Simulation summary

When tetragonal Mo<sub>2</sub>N is calculated with OFR2, the isotropic shear modulus is 91.8 GPa, the polycrystalline elastic modulus E is 251 GPa, the isotropic transverse contraction ratio is 0.369, the elastic constant C<sub>11</sub> is 564 GPa, the elastic constant C<sub>12</sub> is 161 GPa and the elastic constant C<sub>13</sub> is 257 GPa. Experimentally, Mo2N (fcc, Fm-3m) has a Young's modulus of 401 GPa (film, nanoindentation).